Simulation summary

MgCdZn4O6, (100) surface slab, ~13 Å thick ({001} of the parent tetragonal lattice), outermost Zn replaced by Ni by PBEsol → average DOS within approximately ±0.2 eV of the Fermi level 0.214 states/eV per atom, spin polarization near the Fermi level -57.05 %, maximum local spin moment 1.445 Bohr magnetons
MgCo2Zn3Si2 in P3m1, cell parameters taken from MgRh2Zn3Si2 by r²SCAN → average DOS within approximately ±0.2 eV of the Fermi level 0.347 states/eV per atom
Ta2Ni in I4/mmm by LDA → average DOS within approximately ±0.2 eV of the Fermi level 0.966 states/eV per atom, mean magnitude of the group velocity on the Fermi surface 3.801 10⁵ m/s
PtAgCu3 in R3m by HSE06 → average DOS within approximately ±0.2 eV of the Fermi level 0.268 states/eV per atom
ZrTa5Si4 in P4/m by PBEsol → average DOS within approximately ±0.2 eV of the Fermi level 0.513 states/eV per atom
Pd2AuZn3 in P4/mmm by OFR2 → average DOS within approximately ±0.2 eV of the Fermi level 0.273 states/eV per atom
Sr2AlIn3 in Cm by PBEsol → average DOS within approximately ±0.2 eV of the Fermi level 0.359 states/eV per atom, GH 26.07 GPa, Hill-averaged Young's modulus 64.88 GPa, free-carrier plasma energy averaged over all directions 2.978 eV, direction-averaged resistivity scaling figure of merit (ρ0λ) 32.32 10⁻¹⁶ Ω m², Poisson's ratio from the Hill-averaged bulk and shear moduli 0.244
Fe2Pd6Au in Fmmm by HSE06 → average DOS within approximately ±0.2 eV of the Fermi level 0.379 states/eV per atom, spin polarization near the Fermi level -44.65 %, maximum local spin moment 3.675 Bohr magnetons
Ni7Ag in Fm-3m, cell parameters taken from Cu7Ag by r2SCAN+rVV10 → average DOS within approximately ±0.2 eV of the Fermi level 1.236 states/eV per atom, spin polarization near the Fermi level -79.01 %, maximum local spin moment 0.852 Bohr magnetons
Zr2GaB in R-3m, -0.5% biaxial strain parallel to (11-20) by HSE06 → average DOS within approximately ±0.2 eV of the Fermi level 0.369 states/eV per atom, mean magnitude of the group velocity on the Fermi surface 5.577 10⁵ m/s
Zr6C in P-31m by WC → average DOS within approximately ±0.2 eV of the Fermi level 0.960 states/eV per atom
V6WFe in Amm2 by PBEsol → average DOS within approximately ±0.2 eV of the Fermi level 1.073 states/eV per atom
LuMnOTe2 in C2/m by PBEsol+SOC → average DOS within approximately ±0.2 eV of the Fermi level 0.366 states/eV per atom, maximum local spin moment 3.938 Bohr magnetons, maximum on-site orbital magnetic moment (absolute value) 0.068 Bohr magnetons
IrRhCo2 in I-4m2, (100)-oriented surface, film 3.6 angstroms in thickness by vdW-DF-cx → average DOS within approximately ±0.2 eV of the Fermi level 1.741 states/eV per atom, spin polarization near the Fermi level -31.28 %, maximum local spin moment 1.915 Bohr magnetons
Ag2In2Se3S in Pm, +1% uniaxial strain along [010] by optB86b-vdW → average DOS within approximately ±0.2 eV of the Fermi level 0.057 states/eV per atom
tetragonal chromium monoboride, at 5 gigapascals by r²SCAN → average DOS within approximately ±0.2 eV of the Fermi level 0.484 states/eV per atom
MnAuIn in I4mm by LDA → average DOS within approximately ±0.2 eV of the Fermi level 0.622 states/eV per atom, mean magnitude of the group velocity on the Fermi surface 4.480 10⁵ m/s, spin polarization near the Fermi level -41.98 %, maximum local spin moment 3.253 Bohr magnetons
Y6CoBiSb in P-6 by OFR2 (remark: doubtful: the average over energy may be far from the value at the Fermi level itself, and can even change the other way) → average DOS within approximately ±0.2 eV of the Fermi level 1.298 states/eV per atom
hexagonal diplatinum silicide, shear strain of +2.25% between the [1-100] and [0001] directions by BEEF-vdW → average DOS within approximately ±0.2 eV of the Fermi level 0.220 states/eV per atom, elastic strain energy 2.052 meV/atom, shear component of the stress tensor 1.938 GPa
Ge3Te4 in R-3m by optB86b-vdW (remark: doubtful) → average DOS within approximately ±0.2 eV of the Fermi level 0.521 states/eV per atom
PtAg5 in P-6m2 by SCAN → average DOS within approximately ±0.2 eV of the Fermi level 0.306 states/eV per atom
IrGe in P4/nmm by HSE06 → average DOS within approximately ±0.2 eV of the Fermi level 0.530 states/eV per atom, mean magnitude of the group velocity on the Fermi surface 5.951 10⁵ m/s
Pt4Au in R-3m by r2SCAN+D3(BJ)-ATM → average DOS within approximately ±0.2 eV of the Fermi level 1.370 states/eV per atom
full-Heusler FeCo2Ge, +2% biaxial strain parallel to (001), zero out-of-plane strain by r²SCAN → average DOS within approximately ±0.2 eV of the Fermi level 0.157 states/eV per atom, mean magnitude of the group velocity on the Fermi surface 9.696 10⁵ m/s, spin polarization near the Fermi level 99.24 %, maximum local spin moment 3.119 Bohr magnetons, elastic strain energy 12.46 meV/atom, mean biaxial stress (tension positive) 8.354 GPa